According to PBE, SrYbSn (space group Pnma) has a magnetic moment of 0.00 μB per formula unit. According to PBEsol, PtZnCo7 (space group Imm2) (remark: another spin order may be lower) has a magnetic moment of 11.22 μB per formula unit. According to r2SCAN, Fe2Pt3Ni3 (space group P4mm) (remark: another spin order may be lower) has a magnetic moment of 9.88 μB per formula unit. According to r2SCAN, elpasolite Cs2KScCl6 (space group Fm-3m) has a magnetic moment of 0.00 μB per formula unit. At the r2SCAN level, Fe3Pd4 (space group I4/mmm) shows a magnetic moment of 10.8 μB per formula unit. According to r2SCAN, Al8UW11O48 (space group P2) has a magnetic moment of 0.00 μB per formula unit. At the r2SCAN level, Li3Mg5PbBi3 (space group R3m) shows a magnetic moment of 0.00 μB per formula unit. At the r2SCAN level, FeNiGe (space group P63/mmc) (remark: other calculations of this phase find no net moment) shows a magnetic moment of 2.86 μB per formula unit. At the r2SCAN level, CrFeP2 (space group Pmc21) shows a magnetic moment of 0.00 μB per formula unit. At the r2SCAN level, Ba3In2N4 (space group Pnna) shows a magnetic moment of 0.00 μB per formula unit. According to r2SCAN, Dy2AuAl6Si4 (space group R-3m) (remark: not the ground state) has a magnetic moment of 9.01 μB per formula unit. According to r²SCAN+rVV10, K3Mg2Cl7 (space group I4/mmm) has a magnetic moment of 0.00 μB per formula unit. At the r2SCAN level, tetragonal Cu3SnS4 shows a magnetic moment of 0.00 μB per formula unit. According to r2SCAN, MnIrF6 (space group R-3) has a magnetic moment of 4.0 μB per formula unit. According to r2SCAN, Hf2MnCo3 (space group P6_3/mmc) (remark: not the ground state) has a magnetic moment of 5.00 μB per formula unit. At the r2SCAN level, Ba2La2MgTi3O12 (space group R-3m) shows a magnetic moment of 0.00 μB per formula unit.